With LDA, we obtain for CaGeF6 (R-3) a computed band gap of 6.3 eV.